First-principles data

PET-OMAD-S (machine-learned potential) gives hexagonal Sr2Zn2Sb2O [#194] a unit cell volume (Z = 2) of 329.2 Å³.